| formula | symmetry | case | functional | remark | CBM effective mass [m₀] |
|---|---|---|---|---|---|
| LaWN3 | Pmc21 | - | r²SCAN | - | 0.39 |
| Lu4Hf3O12 | P-1 | - | r²SCAN | - | 1.60 |
| C22H12S2 | P1 | - | mTASK | - | 2.76 |
| CaBeAsH | P3m1 | - | r²SCAN | - | 0.53 |
| Bi₂In₂STe₅ | R3m | - | r2SCAN+rVV10 | doubtful: the gap is so narrow that the bands may be inverted | 0.23 |
| TlRhF4 | C2/c | - | r²SCAN | - | 3.20 |
| Ba₂ZrMoO₆ | I4/mmm | - | r2SCAN+U | - | 0.64 |
| calcium borophosphate (CaBPO₅) | P3₂21 | - | mBEEF | - | 0.55 |
| BaSr₂W₂O₉ | R3m | - | r2SCAN+D3(BJ) | - | 0.89 |
| Ca₃In₂O₆ | Pmc2₁ | - | r²SCAN | - | 0.38 |
| polar orthorhombic zirconia | - | -3% biaxial strain in the (010) plane | revTPSS | - | 1.58 |
| LiNp4O12 | P-1 | - | r²SCAN | - | 2.90 |
| C₁₃H₁₃ClN₂OS | P1̄ | - | r2SCAN+rVV10 | - | 9.90 |
| Cd(HSO4)2 | P21/c | - | r2SCAN+rVV10 | - | 0.64 |
| C₁₂H₁₈N₄O | P1̄ | - | r2SCAN+rVV10 | - | 4.30 |
| GeF₃ | P4₂/mcm | - | r²SCAN | - | 0.66 |
| InGaS₃ | P6₁ | -3% uniaxial strain along [0001] | WC | - | 0.23 |
| K₂NaLuP₂ | Ibam | - | r2SCAN+rVV10 | - | 1.00 |
| LaGaTeSe | Pmc2₁ | - | LMBJ | - | 0.66 |
| BaMgNiF₇ | P2₁/c | - | r2SCAN+U | - | 9.90 |
| Ag₆SbPTe₆ | R3m | - | r²SCAN | doubtful | 0.51 |
| strontium indate (SrIn₂O₄) | C2/m | on the lattice of SrBi2O4 | r2SCAN+D3(BJ) | - | 0.31 |
| C₄H₁₂O₃P₂ | C2/c | - | r2SCAN+rVV10 | - | 0.62 |
| RbTlCaCl4 | I4mm | - | r2SCAN+rVV10 | - | 1.00 |